First-principles data

| Crystal | Theory | Remark | Dielectric constant κ (static) |
|---|---|---|---|
| amorphous HfO2-TiO2-La2O3 (35.2 mol% TiO2 and 9.9 mol% La2O3, balance HfO2) | r²SCAN | a learned potential made the glass | 23.300 |
| amorphous ZnO-In2O3-MgO (19.8 mol% In2O3 and 19.2 mol% MgO, balance ZnO) | r²SCAN | a learned potential made the glass | 13.138 |